Simulation summary

[r²SCAN] Ba2SrBiO6 [P-31c]: magnetisation = 0.060 T, spin polarisation at Fermi level = -100 %